Compound & Space group & Functional & Result \\
\hline
HgPbPd & I4/mmm & r2SCAN & total magnetic moment per formula unit 0.00 μB \\
trirutile F$_6$FeLiNi & P4$_2$nm & r²SCAN+U & net magnetic moment 3.00 μB per formula unit \\
As$_4$Fe$_4$Na$_3$ & P4mm & r2SCAN & total magnetic moment 0.00 μB per formula unit \\
Am$_2$Ge & P$\bar{6}$2m & r2SCAN & magnetic moment 14.0 μB per formula unit \\
Mo$_8$N$_{12}$Na$_3$ & C2/m & r2SCAN & net magnetic moment 0.00 μB per formula unit \\
Co3NiMn4 & Im-3m & LDA & total magnetization 15.75 μB per formula unit \\
Na3Cr2US6 & C2/m & r2SCAN & total magnetic moment 9.0 μB/formula unit \\
TcTi$_6$Zr$_2$ & P$\bar{3}$1m & r2SCAN & total magnetic moment 0.00 μB per formula unit \\